DFT results

[PBEsol] half-Heusler TiNiGe, at p = 12 GPa: volume = 14 Å³ per atom
[PBEsol] Ti₂ZrN₃ (I4/mmm, no. 139): density of states within about 0.4 eV of the Fermi level = 0.397 states/eV per atom